Calculated properties

Crystal & Symmetry & Case & Functional & Remark & Result \\
\hline
barium strontium oxide (Ba2SrO3) & Immm & - & GW (G0W0@r2SCAN) & - & calculated energy gap 4.14 eV \\
Ba2AgAu2 intermetallic & Immm & - & r²SCAN & - & ρλ along the worst axis 26.9 ×10⁻¹⁶ Ω m² \\
ZrRuSb & F-43m & - & r²SCAN & - & net spin moment 0.00 μB/atom \\
glassy Co49Fe40Hf11 & - & - & r²SCAN & a learned potential made the glass & density 9.45 g cm⁻³ \\
gold indium sulfide (AuInS) & P21/c & at a temperature of 600 K & r²SCAN & - & median group speed of heat-carrying modes in the direction of best heat conduction 1.4 km/s; median heat-carrier lifetime in the most thermally conductive direction 22 ps \\
Y3CuGeSe7 & P63 & - & r²SCAN & - & max. thickness-shear k² 25.2 %; largest effective e31 of a substrate-clamped film 1.57 C/m2; highest piezoelectric harvester figure of merit 12.6 GPa \\
α-quartz SiO2 & P3221 & complex formed by a silicon vacancy defect and a hafnium-for-silicon substitution & r²SCAN & Hf_Si–v_Si(-4) can rearrange into a lower defect; Hf_Si–v_Si(-4) has rearranged away from the named sites; Hf_Si–v_Si(-4) may not be converged; Hf_Si–v_Si can rearrange into a lower defect; v_Si(-4) may not be converged & association energy for Hf_Si (q = 0) + v_Si (q = -4) -> (Hf_Si–v_Si) (q = -4) (positive if bound) 1.65 eV \\
La2YSn & P4/mmm & - & r²SCAN & - & electric field gradient Vzz at La 10.7 ×10²¹ V/m²; electric field gradient asymmetry η at the lanthanum nucleus 0.83; La quadrupolar coupling constant CQ (absolute value) 53.2 MHz; frequency of the uppermost La NQR line 10.5 MHz; electric field gradient Vzz at Y -0.19 ×10²¹ V/m²; electric field gradient asymmetry η at the yttrium nucleus 0.00 \\
calcium aluminum telluride (CaAl2Te4) & I422 & - & LDA & - & ΔEf -0.76 eV atom⁻¹ \\
SrMg2FeH8 & P-3m1 & 57Fe Mössbauer spectrum & r²SCAN & - & δIS (Fe, rel. to α-Fe) -0.07 mm/s; QS(Fe) 0.05 mm/s; electric field gradient Vzz at Fe 0.33 ×10²¹ V/m²; electric field gradient asymmetry η at the iron nucleus 0.00 \\
barium platinum tin boride (Ba2Pt6SnB) & R-3m & - & r²SCAN & - & bare conduction-electron plasma energy Ep 3.18 eV; smallest principal value of unscreened ħω_p 2.09 eV; lowest plasmon excitation energy 12.14 eV; negative of the ratio of the real to the imaginary part of the permittivity at 633 nm 0.02; solar absorptance of an opaque sample 43 %; daylight transmittance of a 10 nm film 27 % \\
YGa/β-Ga2O3(001) metal-semiconductor junction & - & - & r2SCAN with HSE06 band edges & this method failed its lab check & Schottky barrier to the conduction band -0.03 eV; Schottky barrier to the valence band 4.22 eV \\